DFT (PBEsol) gives neutral V(Sc) in ScZn₂ (No. 189) (supercell of 27 atoms, under scandium-rich conditions) an energy of formation of 2.67 eV.
hybrid DFT (HSE06) gives neutral In(Pd) in HfPd₄In₃ (No. 139) (supercell size: 32 atoms, reference: pure elements) (remark: doubtful: it includes the strain energy of another functional's geometry) an energy of formation of 2.60 eV.
WC gives neutral Hᵢ in Ga₃BAs₄ (No. 156) (supercell size: 32 atoms, reference: pure elements) (remark: doubtful: it includes the strain energy of another functional's geometry) an energy of formation of 0.21 eV.
SevenNet-0 (machine-learned potential) gives neutral V(O) in SrCu₃O₄ (No. 223) (supercell size: 32 atoms, reference: pure elements) an energy of formation of 1.80 eV.
DFT (r2SCAN) predicts that a neutral Hg vacancy (site 2 of 3) in Hg3Zn3Se2Te4 (Pmm2) (24-atom cell, from the pure elements) has an energy of formation of 1.01 eV.
DFT (PBEsol) gives neutral V(Ni) (3-fold site) in HfTi₂Ni₂Si₃ (No. 6) (supercell size: 32 atoms, reference: pure elements) an energy of formation of 1.23 eV.
PET-MAD-S 1.6 (machine-learned potential) gives neutral Nᵢ in Hf₂Pd (No. 227) (supercell of 24 atoms, under hafnium-rich conditions) an energy of formation of -4.48 eV.
PET-MAD-S 1.6 (machine-learned potential) predicts that neutral V(In) (next to 6 In, 4 Ti and 2 Zr) in ZrTi₂In₅ (No. 139) (supercell size: 32 atoms, reference: pure elements) has an energy of formation of 1.67 eV.